Computed values

r²SCAN predicts that Cu₂Al₃ [P3̄m1, #164] has a bulk resistivity at room temperature of 6.6 μΩ-cm.

PBEsol on HSE06 bands with spin–orbit coupling gives GaBNP [P3m1, #156] (-1.5% biaxial strain in the (0001) plane) a directionally averaged electron mobility at 300 K of 1074 cm²/Vs, a mean electron mobility in the plane of strain at 300 K of 897.3 cm²/Vs, a μ_e at 300 K (⊥ strained plane) of 1428 cm²/Vs, a direction-averaged hole drift mobility at 300 K of 225.7 cm²/Vs, a ⟨μ_h⟩ in the strained plane (300 K) of 297.9 cm²/Vs and a μ_p normal to the strained plane at 300 K of 81.25 cm²/Vs.